Calculated properties

According to r2SCAN meta-GGA, the 155Gd Mössbauer spectrum of Gd2Te4SO14 (P-1) has a mean isomer shift against a source in SmPd3 of 0.58 mm/s.